DFT results

r2SCAN run on AgMgPO4 (space group P-1) finished: stiffness coefficient c44 = 40.1 GPa, stiffness coefficient c55 = 34.4 GPa, stiffness coefficient c66 = 27.7 GPa, stiffness coefficient c14 = 10.0 GPa, stiffness coefficient c15 = -9.2 GPa, stiffness coefficient c16 = 20.6 GPa
an optimally tuned hybrid (PBE-based, with a spin-orbit correction) run on cubic BAs (space group F-43m) finished: min. direct gap minus Eg (optimally tuned hybrid DFT) = 2.19 eV
r2SCAN run on a-Ta52Mo38Ni10 (remark: a learned potential made the glass; some cells are partly ordered) finished: phonon heat capacity Cv(500 K) in the harmonic approximation = 0.180 J/(g K), phonon heat capacity Cv(600 K) in the harmonic approximation = 0.181 J/(g K)
r2SCAN run on HoNiC2 (space group Amm2) finished: average linear thermal expansion coefficient at 300 K = 7.8 ×10⁻⁶ K⁻¹, mean CLTE, 300 K to 1000 K = 8.9 ×10⁻⁶ K⁻¹, fully quasi-harmonic thermal expansion coefficient at 300 K = 8.0 ×10⁻⁶ K⁻¹, Grüneisen parameter γ at 300 K = 1.40, thermal pressure slope αV·KT at 300 K = 3.7 MPa/K, relative volume increase due to zero-point motion = 0.64 % of volume
r2SCAN run on MgPd3Al9 (space group C2/m) finished: volume-normalized absorption cross section of a small nanosphere in water (400–700 nm) = 9.7 μm²/μm³, volume-normalized absorption cross section of a small nanosphere in water (700–1350 nm) = 3.1 μm²/μm³
G0W0+BSE run on N (space group Cmcm), under an applied pressure of 1.5 GPa finished: Eb (lowest direct exciton) = 5.502 eV, lowest bright exciton energy = 11.89 eV, refractive index n at 589 nm with electron-hole interaction = 1.361; vs experimental value: N2 (solid) at ambient pressure: refractive index = 1.22 (4 K)
r2SCAN run on NiSiTe (space group Pca21), absolute temperature 600 K (remark: metallic, and in good metals electrons carry most of the heat; the lattice part leaves out scattering by electrons, so may be too high) finished: κL = 4.2 W/(m K), isotopically pure lattice thermal conductivity = 4.3 W/(m K), phonon thermal conductivity for a grain size of 100 nm = 3.0 W/(m K), lattice thermal diffusivity αL = 1.9 mm²/s, isochoric heat capacity per unit volume = 2.29 MJ/(m³ K), specific-heat-weighted anharmonic phonon linewidth in percent of frequency = 1.4
r2SCAN run on La4Bi2AsN2 (space group C2/m) finished: DOS within ~0.4 eV of EF = 0.311 states/eV per atom
r2SCAN run on olivine-type CaYGaO4 (space group Pnma) (remark: without LO-TO splitting) finished: highest-frequency Γ mode without LO–TO splitting = 692 1/cm
r2SCAN run on Ca2YScS4 (space group P2/m) finished: daylight transmittance of a 10 nm film = 85 %, width of the hyperbolic frequency range = 0.00 eV, average imaginary part of the interband relative permittivity (800–2500 nm) = 3.1
r2SCAN+U run on KTl2PuBr6 (space group P21/c) finished: magnetization M = 0.5 μ_B/atom
r2SCAN shifted to the HSE06 gap run on Sr2Pd(OH)8 (space group P21/c) finished: refractive index at 589 nm nearly normal to the ab plane = 1.85, nb(589 nm) = 1.86, refractive index at 589 nm for light polarized at 4° to a = 1.87
r2SCAN run on Ti10CrBi4Sb (space group I422) finished: stiffness coefficient c11 = 194 GPa, stiffness coefficient c12 = 81.0 GPa, stiffness coefficient c13 = 51.9 GPa, stiffness coefficient c33 = 178 GPa, stiffness coefficient c44 = 43.1 GPa, stiffness coefficient c66 = 73.9 GPa
HSE06 run on C10H7BrClNO (space group P-1) finished: calculated minimum direct band gap = 3.48 eV, calculated band gap with SOC = 3.45 eV
PET-OMat-S (machine-learned potential) run on LaO2 (space group C2/m) finished: mean κ_lat (T = 300 K) = 6.439 W/(m K), directionally averaged lattice thermal conductivity at 300 K without isotope scattering = 6.441 W/(m K)
r2SCAN run on Nb3PtC (space group Cmcm) (remark: metallic, and in good metals electrons carry most of the heat) finished: B/G ratio = 2.85, longitudinal speed of sound = 5.69 km s⁻¹, transverse elastic wave velocity vt = 2.78 km s⁻¹, average elastic wave velocity vm = 3.12 km s⁻¹, θ_Debye = 375 K, theoretical minimum κL = 1.0 W/(m K)
r2SCAN+U run on FrNiCoF6 (space group Imma), absolute temperature 300 K finished: cubic force at classical thermal amplitudes (% of harmonic) = 23, percent of heat-carrying phonon scattering due to four-phonon processes = 20, off-diagonal contribution to lattice thermal conductivity in percent = 31
HSE06 run on LiZn(SO4)F (space group Pnma), (100) surface, ending in O over ZnSO2, from the bulk band edges finished: surface electron affinity (EA) = 2.7 eV
r2SCAN+U run on Cs5LiFe2F12 (space group R-3m) finished: energy above the ground-state hull = 0.0 meV atom⁻¹, mass density = 4.24 g/cm^3
r2SCAN run on Mn3Ni (space group P63/mmc), (10-11) facet, top layer 2 Mn, then 2 Mn finished: work function Φ = 3.5 eV
r2SCAN with HSE06 band edges run on Cu2InAlSe4 (space group I-42m), In on Cu's site, in the growth that favours it most (remark: further charges may be stable) finished: formation energy at the VBM for charge state +2 = -0.39 eV
r2SCAN+U run on CaMo3O(PO4)3 (space group P21/m) finished: spontaneous magnetization = 0.13 T
PBEsol run on BaAu2Sn2 (space group I4/mmm) finished: DOS within ~0.2 eV of EF = 0.450 states/eV per atom, GH = 23.00 GPa, aggregate Young's modulus Y (VRH) = 62.05 GPa, C11 = 95.27 GPa, C12 = 45.67 GPa, C13 = 61.68 GPa
r2SCAN run on K3Gd(BO3)2 (space group Pnnm) finished: enthalpy of formation = -2.7 eV atom⁻¹